Calculated properties

r2SCAN+rVV10 predicts that PtTeSe [#156] has an energy of exfoliation of 28.0 meV/Å², an E_exf per atom of 123 meV per atom, an electrostatic potential step across the monolayer of 0.88 eV and a geometric thickness of one layer (without vdW radii) of 2.73 Å.
r2SCAN+rVV10 gives the barium telluride BaTe2 [#12] an energy of exfoliation of 20.7 meV/Å², an E_exf per atom of 150 meV per atom and an E_exf (lower-energy stacking) of 22.4 meV/Å².
r2SCAN+rVV10 predicts that C15H14CoN2O4 [#2] has an energy of exfoliation of 15.2 meV/Å², an E_exf per atom of 20 meV per atom, a monolayer ionization potential of 4.26 eV and a depth of the monolayer conduction band minimum below the vacuum level of 3.06 eV.
r2SCAN+rVV10 predicts that the calcium magnesium bromide Ca2MgBr6 [#12] has an energy of exfoliation of 10.2 meV/Å², an E_exf per atom of 49 meV per atom, an E_exf (lower-energy stacking) of 10.5 meV/Å² and a monolayer ionization potential of 7.88 eV.
r2SCAN+D4 gives H2Si2O3 [#160] an energy of exfoliation of 7.6 meV/Å².